DFT results

We ran r2SCAN+rVV10 on cubic BAs(111)A with a cubic Pd3Sn(111) overlayer, fit 3 and found that its shortest nearest-neighbor distance across the interface is 2.13 angstrom and its interface dipole potential step ΔV is 0.513 eV.

We ran r2SCAN+rVV10 on orthorhombic GeAsSe(001) with a cubic In2O3(100) overlayer and found that its shortest nearest-neighbor distance across the interface is 1.80 angstrom.

When Cmmm Ta5B6(010) on F-43m GaSb(110) is calculated with r2SCAN+rVV10, the shortest nearest-neighbor distance across the interface is 2.04 angstrom.

When Pnma PtSi(100) on P63mc GaN(10-10) is calculated with r2SCAN+rVV10, the shortest nearest-neighbor distance across the interface is 1.74 angstrom and the interface dipole potential step ΔV is 0.45 eV.